Simulation summary

Crystal & Space group & Case & Functional & Result & measured \\
\hline
Cd2ZnTe3 & Cc & - & r2SCAN+rVV10 and r2SCAN & largest longitudinal piezoelectric stress constant 0.07 C m⁻²; longitudinal piezoelectric d constant maximised over direction 1.5 pC/N; largest shear piezoelectric modulus d 2.7 pC/N; magnitude of the hydrostatic piezoelectric coefficient d_h 0.1 pC/N; effective g_33 along the optimum direction 15.9 mV m/N; largest squared thickness coupling factor 0.1 % & - \\
CuYSe₂ & P2/m, #10 & missing yttrium atom (v(Y)), crystallographic site 1a located at 0, 0, 0 & r2SCAN with HSE06 band edges & N_unpaired (q = -2) 1; N_unpaired (q = -3) 0.00 & - \\
LiMnF4 & P21/c & (010) surface, 9.3 Å film & hybrid DFT (HSE06) & total magnetic moment per atom 0.67 Bohr magnetons per atom & - \\
rhombohedral K2Sn2O3 & R-3m & - & DFT (r2SCAN) & density 4.05 g/cm3; energy relative to competing phases 5 meV atom⁻¹; E_coh 3.98 eV/atom & density 3.98 g/cm³ (rhombohedral) \\
Ba₄As₄Se₁₁ & Pnnm, #58 & - & hybrid DFT (HSE06) & computed band gap 1.57 eV & - \\
Pd2Te & Cmc21 & spin-orbit: if heavy & Eliashberg theory (on r2SCAN's linear response, with PBEsol's spin-orbit correction) & superconducting critical temperature T_c from the isotropic Eliashberg equations 2.8 K; anisotropic Eliashberg Tc with the r2SCAN functional (incl. SOC correction, if any) 2.9 K; electron-phonon coupling constant λ 0.84; logarithmic average phonon frequency ω_log in r2SCAN, including any spin-orbit correction 6.2 meV; r2SCAN electronic specific heat coefficient γ, including any spin-orbit correction 6.28 mJ/(mol K²); London magnetic penetration depth of the defect-free crystal (r2SCAN plus any SOC correction) 82 nm & - \\
PbZrO3 & R-3 & - & HSE06+D3 & total magnetic moment per atom 0.00 Bohr magnetons per atom & - \\
ordered SrS₀.₂₅Se₀.₇₅ & Cmmm, #65 & in the Ba₄SSe₃ lattice & DFT (r2SCAN) & computed band gap 2.94 eV & - \\
Ga₅Zn₂Hf & C2/m, #12 & - & DFT (r2SCAN) & modulus of rigidity 34.2 GPa; Young's modulus of elasticity 89.9 GPa; Poisson's ratio σ 0.32; density 8.17 g/cm3; bulk modulus of elasticity 77.3 GPa; universal anisotropic index 1.8 & - \\
ordered Cd₀.₅Zn₀.₅O & Cmc2₁, #36 & - & DFT (r2SCAN) & first-neighbor distance r(Zn–O) 1.96 Å; first-neighbor distance r(Cd–O) 2.21 Å & - \\
YbSeO₃Cl & Pnma, #62 & - & DFT (r2SCAN) & average Bader volume of Yb 12.5 Å3; average Bader volume of Se 16.1 Å3; average Bader volume of Cl 32.5 Å3; average Bader volume of O 15.5 Å3 & - \\
B₆AsP₅ & P31m, #157 & - & DFT (r2SCAN) & density 3.40 g/cm3; energy relative to competing phases 21 meV atom⁻¹; E_coh 5.15 eV/atom & - \\